Calculated properties

Ti6Mn7H2 in C2 (double counting: fixed, kelvin: 600) was studied in PBEsol+DMFT at 600 K with a fixed double counting, where its magnetic-ion PDOS normalized to the total DOS at the poorer DMFT gap edge (0 when the gap is absent or determined by a wide band) equals 0.0 %.

Within DFT-r2SCAN, LiCuFeF₆ in No. 102 is found to have a total magnetic moment per atom of 0.00 μB per atom.

Zn6PAs3 in R-3m was studied in DFT-PBE, where its cell volume per atom equals 20.4 Å³ per atom.

Within DFT-r2SCAN, PbBiO₂F in No. 2 is found to have a crystal density of 8.71 g/cm³, an E_hull (compound itself excluded from the hull) of 0 meV/atom and a cohesive energy of 4.00 eV/atom.

BN in F-43m (+0.5% biaxial strain in the (001) plane) was studied in DFT-PBEsol, where its crystal density equals 3.485 g/cm³, its nearest-neighbor distance averaged over all atoms equals 1.566 angstrom, its shortest N–neighbor distance in the first coordination shell equals 1.566 angstrom, its longest N bond length in the first coordination shell equals 1.566 angstrom and its out-of-plane strain normal to (001) equals -0.230 %. Measurements on unstrained BN (cubic (c-BN), F-43m) find a density of 3.49 g/cm³.

Pb₃(CN₂)S₂ in No. 12 was studied in r2SCAN+rVV10, where its lowest optical phonon frequency ω_opt(Γ) equals 25 cm⁻¹ and its highest Γ-point phonon frequency including LO–TO splitting equals 2155 cm⁻¹.

Within a learned potential, on a structure that the potential relaxed and DFT didn't, RbCrF₃ in No. 140 is found to have an equilibrium volume V_0 from ML force field relaxation only (no DFT relaxation) of 14.96 Å³ per atom, a formation energy from a machine-learning potential on its own relaxed structure without DFT relaxation of -2.863 eV/atom and a ML-potential decomposition energy (negative if stable, structure relaxed by the potential and not by DFT) of 5 meV/atom.

Within DFT-PBE, BiCuW2O8 in P-1 is found to have a total magnetic moment per atom of 0.00 μB per atom.

Within DFT-PBEsol, AlNbO4 in P2/c is found to have an incompressibility of 211 GPa.

Within HSE06@PBE, rutile SnO₂ in No. 136 (+0.75% biaxial strain parallel to (001)) is found to have a computed minimum direct band gap of 2.674 eV. As measured, unstrained SnO2 (tetragonal, P42/mnm) has a band gap of 3.6 eV.

Within DFT-r2SCAN, PtAl in No. 166 is found to have a N(E) within ~0.2 eV of E_F of 0.248 states/eV per atom, a Fermi-surface average of v_F of 10.49 10⁵ m/s, a direction-averaged ω_p of 7.257 eV, an intraband plasma frequency ω_p (E ∥ ab) of 6.198 eV, a Drude plasma energy ħω_p along the c axis of 9.008 eV and a (ρλ)_avg over directions of 10.63 10⁻¹⁶ Ω m².

Within DFT-PBEsol, AlGaP₂ in No. 160 is found to have an elastic stiffness c13 of 43.93 GPa, an elastic stiffness c33 of 170.4 GPa, an elastic stiffness c44 of 43.36 GPa, a Voigt-Reuss-Hill Poisson ratio ν_VRH of 0.260, an empirically estimated Vickers hardness of 7.429 GPa and a polycrystalline longitudinal sound velocity of 6.833 km s⁻¹.

Within Boltzmann equation in PET-MAD, on a structure that the potential relaxed and DFT didn't, SrIBr in No. 62 (temperature: 300) is found to have a κ_C/(κ_P + κ_C) at 300 K (phonon BTE, ML potential) of 21 %, a four-phonon scattering fraction for heat-carrying phonons at 300 K (BTE, MLIP) of 11 % and a Λ at κ_cum/κ_L = 0.5 (MLP-based phonon BTE, 300 K) of 5.3 nm.

L12 YPt3 in Pm-3m was studied in DFT-PBEsol, where its crystal density equals 16.70 g/cm³ and its N(E_F) equals 0.77 per eV per atom.

alpha-Sc was studied in r2SCAN+rVV10, where its Fermi-surface average of v_F equals 2.380 10⁵ m/s.

Within r2SCAN+U, Cr₅F₁₃ in No. 12 is found to have a crystal density of 3.71 g/cm³ and an E_hull (compound itself excluded from the hull) of 38 meV/atom.

Within PBE+D3, a Na₂BiSbO₄(100) slab in No. 5 (film thickness 8.8 Å) is found to have a surface electron affinity χ of 3.75 eV.

Within DFT-r2SCAN, CaEu(CO3)2 in P21/m is found to have a cell volume per atom of 12.5 Å³ per atom.

Sc3In in Pm-3m was studied in AM05, where its computed energy gap equals 0.00 eV.

ThRuI in No. 164 was studied in r2SCAN+rVV10 (remark: the magnetic order is undecided), where its total magnetic moment per atom equals 0.04 μB per atom.

Within DFT-r2SCAN, Sr₂BiRhO₆ in No. 14 is found to have a total magnetic moment per atom of 0.00 μB per atom.

NaAs₄O₆Br in No. 162 was studied in r2SCAN+rVV10, where its total magnetic moment per atom equals 0.00 μB per atom.

Within r2SCAN+rVV10, Li₄Mg₂ON₂ in No. 156 is found to have a total magnetic moment per atom of 0.00 μB per atom.

K4PtH6 in R-3m was studied in DFT-r2SCAN, where its crystal density equals 2.05 g/cm³, its E_hull (compound itself excluded from the hull) equals 68 meV/atom, its cohesive energy equals 2.45 eV/atom and its N(E_F) equals 0.20 per eV per atom.